First-principles data

When Sr2Zn2In3Ga3 (space group C2) is calculated with vdW-DF3-opt1, the unit-cell volume (20 atoms) is 458.0 Å³.
We ran GGA-PBEsol on orthorhombic RbLiHgTe₂ (space group Cmme, orthorhombic) and found that its conventional cell volume (Z = 4) is 665.6 Å³.
When orthorhombic KCuSc₂Se₄ (space group Cmcm, orthorhombic) is calculated with HSE, the unit cell volume is 740.8 Å³ and the number of formula units Z is 4.
We ran r²SCAN on orthorhombic Sc₂AlSi₂ (space group Immm, orthorhombic) and found that its cell volume (Z = 2) is 174.9 Å³.